Calculated properties

According to MACE-MPA-0 (machine-learned potential), GeSe2 (Pbcn) has a cell volume of 306.4 Å³ and a number of formula units Z of 4. At the DFT (r2SCAN) level, ScSbSe (I4/mmm) shows a volume of the conventional unit cell of 277.8 Å³ and a number of atoms in the cell of 12. At the r²SCAN+rVV10 level, MgInSbTe (P3m1) shows a cell volume V (4 atoms) of 124.5 Å³. According to DFT (r2SCAN), MnNi3Ga2 (P-3m1) has a conventional cell volume of 72.09 Å³ and a number of formula units Z of 1. According to PBE0, YTlSnI6 (P312) has a unit cell volume (Z = 1) of 421.9 Å³. According to r²SCAN+rVV10, AgVCl6 (Fddd) has a volume of the conventional unit cell (64 atoms) of 1517 Å³ and a volume per atom of 23.70 Å³. According to DFT (r2SCAN), CaAs2Se4 (P4_12_12) has a volume of the unit cell of 819.3 Å³ and a number of atoms in the cell of 28. According to DFT (r2SCAN), YWO4Cl (C2/m) has a unit cell volume of 488.6 Å³ and a number of formula units Z of 4.